| crystal | space group | case | theory | result |
|---|---|---|---|---|
| La8InAl7O24 | Pm-3m | - | r²SCAN | calculated energy gap 3.84 eV |
| Ir2CuZn | C2/m | - | r²SCAN | iridium 5d density of states at the Fermi energy per eV per iridium atom 1.34; copper 3d density of states at the Fermi energy per eV per copper atom 0.32; zinc 3d density of states at the Fermi energy per eV per zinc atom 0.025 |
| AgP3O9 | C2221, No. 20 | - | r²SCAN | shear modulus 30.1 GPa; tensile modulus 77.3 GPa; Poisson ratio 0.28; calculated density 3.60 g/cm^3; bulk modulus 59.4 GPa; universal anisotropy index (5G_V/GR + KV/KR − 6) 1.9 |
| double perovskite MgLaNaTeO6 | - | free carriers (electrons) | HSE06 + spin-orbit coupling | thermopower at 300 K for a doping level of 1e+18 cm⁻³ -402 μV/K; thermopower at 300 K for a doping level of 1e+19 cm⁻³ -212 μV/K; thermopower at 300 K for a doping level of 1e+20 cm⁻³ -68 μV/K |